compound; symmetry; functional; unit cell volume (20 atoms) [Å³]
ordered Cd0.4Hg0.6Se0.2Te0.8; Imm2, no. 44; Stillinger-Weber (force field); 652.6